Computed values

Crystal & Symmetry & Functional & Result \\
\hline
Ba4RuIr2O10 & Cmc21 & r2SCAN & elastic modulus c$_{44}$ 47.6 GPa; elastic modulus c$_{55}$ 45.1 GPa; elastic modulus c$_{66}$ 38.6 GPa \\
ordered TiMnRhGe$_{0.5}$Si$_{0.5}$ & P$\bar{4}$m2 & r2SCAN & elastic modulus c$_{11}$ 396 GPa; elastic modulus c$_{12}$ 152 GPa; elastic modulus c$_{13}$ 145 GPa; elastic modulus c$_{33}$ 402 GPa; elastic modulus c$_{44}$ 122 GPa; elastic modulus c$_{66}$ 130 GPa \\
C$_{10}$H$_{10}$Na$_2$O$_8$S$_2$ & P2$_1$/c & r²SCAN+rVV10 & elastic modulus c$_{44}$ 23.0 GPa; elastic modulus c$_{55}$ 7.0 GPa; elastic modulus c$_{66}$ 6.0 GPa; elastic modulus c$_{15}$ -5.5 GPa; elastic modulus c$_{25}$ -5.4 GPa; elastic modulus c$_{35}$ -4.7 GPa \\
CaMg$_2$TeO$_6$ & R3 & r2SCAN & elastic modulus c$_{15}$ 15.9 GPa \\
SrPtIn$_4$ & Cmcm & r2SCAN & elastic modulus c$_{44}$ 27.2 GPa; elastic modulus c$_{55}$ 45.9 GPa; elastic modulus c$_{66}$ 28.1 GPa \\
Hg$_2$Ge$_2$AsP$_3$ & C2, #5 & r2SCAN & elastic modulus c$_{11}$ 120 GPa; elastic modulus c$_{12}$ 54.3 GPa; elastic modulus c$_{13}$ 36.7 GPa; elastic modulus c$_{22}$ 105 GPa; elastic modulus c$_{23}$ 52.9 GPa; elastic modulus c$_{33}$ 124 GPa \\
Mn$_2$FeNbO$_6$ & R3 & r²SCAN+U & elastic modulus c$_{11}$ 293 GPa; elastic modulus c$_{12}$ 146 GPa; elastic modulus c$_{13}$ 108 GPa; elastic modulus c$_{33}$ 221 GPa; elastic modulus c$_{44}$ 58.4 GPa; elastic modulus c$_{14}$ 13.0 GPa \\
InTi$_4$Se$_8$ & R$\bar{3}$m & r²SCAN+rVV10 & elastic modulus c$_{11}$ 114 GPa; elastic modulus c$_{12}$ 23.8 GPa; elastic modulus c$_{13}$ 11.3 GPa; elastic modulus c$_{33}$ 31.9 GPa; elastic modulus c$_{44}$ 19.5 GPa; elastic modulus c$_{14}$ -6.3 GPa \\
V$_{11}$Ge$_8$ & Pnma & r2SCAN & elastic modulus c$_{44}$ 90.1 GPa; elastic modulus c$_{55}$ 99.8 GPa; elastic modulus c$_{66}$ 94.6 GPa \\
La$_2$Pd$_6$AuB & C2/m & r2SCAN & elastic modulus c$_{11}$ 168 GPa; elastic modulus c$_{12}$ 81.1 GPa; elastic modulus c$_{13}$ 75.5 GPa; elastic modulus c$_{22}$ 177 GPa; elastic modulus c$_{23}$ 91.2 GPa; elastic modulus c$_{33}$ 136 GPa \\
TbRhGe$_2$ & Immm & r2SCAN & elastic modulus c$_{44}$ 60.8 GPa; elastic modulus c$_{55}$ 37.0 GPa; elastic modulus c$_{66}$ 57.7 GPa \\
Cu$_2$As$_2$Se$_5$ & C2/m & r²SCAN+rVV10 & elastic modulus c$_{46}$ -2.5 GPa \\
La$_2$Ti$_2$O$_5$Se$_2$ & C2/m & r2SCAN & elastic modulus c$_{46}$ -5.5 GPa \\
C₂H₄AgN₅O₅ & Cc & r²SCAN+rVV10 and r²SCAN & elastic modulus c$_{44}$ 6.9 GPa; elastic modulus c$_{55}$ 11.3 GPa; elastic modulus c$_{66}$ 7.2 GPa; elastic modulus c$_{15}$ -6.1 GPa; elastic modulus c$_{25}$ -0.7 GPa; elastic modulus c$_{35}$ -0.6 GPa \\
Cu$_3$TiTe$_2$Se$_2$ & Cmm2 & r2SCAN & elastic modulus c$_{44}$ 16.9 GPa; elastic modulus c$_{55}$ 18.1 GPa; elastic modulus c$_{66}$ 18.5 GPa \\
Nd2MoO4(SeO3)2 & P-1 & r2SCAN & elastic modulus c$_{45}$ 5.0 GPa; elastic modulus c$_{46}$ 2.1 GPa; elastic modulus c$_{56}$ 5.8 GPa \\